cubic spinel zinc orthogermanate (space group Fd-3m)
functional: MN15
unit cell volume: 577.2 Å³
number of formula units Z: 8

NbRhNi (space group Amm2)
functional: PET-OMat-S (machine-learned potential)
unit cell volume (Z = 4): 172.7 Å³
volume per atom: 14.40 Å³

HfO (hafnium(II) oxide) (space group P-62m)
functional: SCAN+rVV10
unit cell volume: 72.55 Å³
number of atoms in the cell: 6

NbTe₂H (space group R3m)
functional: rev-vdW-DF2
unit cell volume (hexagonal axes, Z = 3): 246.0 Å³

CrAsS (space group Pmn21)
functional: GGA-PBE
unit cell volume: 105.6 Å³
number of atoms in the cell: 6
volume per atom: 17.60 Å³

Rb₂NiTe₂ (space group Immm)
functional: GGA-PBE
unit cell volume (Z = 2): 349.0 Å³

InGaO₃ (space group R-3)
functional: r²SCAN
unit cell volume (hexagonal axes, Z = 6): 336.0 Å³

C20H26N4O6 (space group P-1)
functional: r²SCAN+rVV10
unit cell volume (Z = 1): 473.8 Å³
volume per atom: 8.460 Å³

Ge₄Sn (space group R3m)
functional: r²SCAN+SOC
unit cell volume (hexagonal axes): 757.4 Å³
number of formula units Z: 6
volume per atom: 25.25 Å³

KTlAl₂Te₄ (space group Cc)
functional: r²SCAN
unit cell volume: 2273 Å³
number of formula units Z: 8

AlTaO₄ (aluminium tantalate) (space group P-4m2)
functional: GGA-PBE
unit cell volume (Z = 1): 60.68 Å³
volume per atom: 10.11 Å³

Ca3Cu3Zn (space group Cmcm)
functional: r²SCAN
unit cell volume: 602.3 Å³
number of atoms in the cell: 28